DFT results

When a two-dimensional structure of monoclinic TaMoReSe₆ [Cm] (2-layer slab) is calculated with HSE06+D3, the cleaving energy is 0.36 J m⁻².